First-principles data

rhombohedral BaB2O4 (barium borate) (No. 161); r2SCAN; ΔEf -2.89 eV/atom
trigonal PtSnS3Te (No. 156); rVV10; ΔEf -0.30 eV/atom
orthorhombic Sn3Au2Ag (No. 62); r2SCAN; ΔEf -0.04 eV/atom
rhombohedral GaIr3Y2 (No. 166); HSE06 (remark: doubtful: it includes the strain energy of another functional's geometry); ΔEf -0.95 eV/atom